Simulation summary

Bi2(SeO3)3 (P21/c), F on O's site, site 4e at 0.06 0.05 0.43, in the growth that favours it most by r²SCAN with HSE06 band edges => charge-state +1 formation energy (EF at the VB maximum) -1.46 eV, charge-state 0 formation energy (EF at the VB maximum) 1.08 eV, charge-state -1 formation energy (EF at the VB maximum) 3.64 eV
K4GeSe4 (P-43n), Sb on Ge's site, site 6c at 0.25 0.5 0, in the growth that favours it most by r²SCAN+rVV10 with HSE06 band edges => charge-state +1 formation energy (EF at the VB maximum) -0.71 eV, charge-state 0 formation energy (EF at the VB maximum) 0.87 eV, charge-state -1 formation energy (EF at the VB maximum) 3.20 eV